Calculated properties

crystal	space group	system	method	result
monoclinic manganese chromium selenide (MnCr2Se4)	C2/m	-	r2SCAN	Bader partial charge averaged over Mn sites 1.19 e; Bader partial charge averaged over Cr sites 1.25 e; Bader partial charge averaged over Se sites -0.92 e
tetragonal Sc-Ti-Ga compound ScTi2Ga2	P4/mbm	-	r2SCAN	magnetization M 0.00 Bohr magnetons per atom
orthorhombic CsV2O4(IO3)3	Ima2	-	r2SCAN	pressure coefficient of the band gap dE_g/dP -94.5 meV/GPa; computed dE_g/d ln V 2.75 eV; computed hydrostatic deformation potential of the lowest direct gap (dE/d ln V) 2.80 eV; modulus of hydrostatic compression 29.1 GPa
tetragonal K(IF5)2(HF2)	I4/mcm	neutral potassium-site vacancy, K-rich growth conditions	r2SCAN	formation energy without structural relaxation 7.55 eV; change in total magnetization 1 μB
ScMgGe	P-62m	-	r2SCAN	average interband contribution to Im(ε) in the 800–2500 nm range 21
rhombohedral Sr2AsI	R-3m	-	GLLB-SC	computed smallest direct gap 3.400 eV
ZnGa2HfS6	P-1	-	r2SCAN+rVV10	magnetization M 0.00 Bohr magnetons per atom
InMoIr2	P4/mmm	-	HSE06	computed energy gap 0.00 eV